Compound, Space group, Functional, Result
K2Ni(C4O2S2)2·2H2O, P21/c, r2SCAN+rVV10, n(C 2p) per atom summed over filled states 2.3; mean energy of the filled carbon 2p states measured from the valence band edge -6.21 eV; n(O 2p) per atom summed over filled states 4.7; mean energy of the filled oxygen 2p states measured from the valence band edge -5.07 eV; n(S 3p) per atom summed over filled states 4.3; mean energy of the filled sulfur 3p states measured from the valence band edge -3.49 eV
BaAl₂, #227, r2SCAN, n(Ba 5p) per atom summed over filled states 5.9; centre of gravity of the occupied Ba 5p states with respect to the Fermi energy -13.57 eV; n(Al 3p) per atom summed over filled states 2.5; centre of gravity of the occupied Al 3p states with respect to the Fermi energy -2.28 eV